DFT results

[rigid-ion Morse (force field)] Ge3 O8 Zr1 (space group Pmmm, no. 47): cell volume = 123.6 Å³, number of atoms in the cell = 12